First-principles data

formula	symmetry	system	theory	energy per unit area to cleave the crystal [meV/Å²]	directionally averaged tensile surface stress [N/m]
TeSe$_{2}$ (100)	#12	top layer Se, then Te	r2SCAN+rVV10	16.8	0.0
Ta$_{2}$O$_{3}$(SeO$_{4}$)$_{2}$ (0001)	#166	top layer O, then Se	r2SCAN+rVV10	34.2	0.0
ZnInF3	Cmcm	(010) surface, ending in In over 2 F	r2SCAN+rVV10	28.0	-0.1
ZrSe$_{2}$S (001)	#11	top layer 2 Se, then Zr	r2SCAN+rVV10	22.1	0.0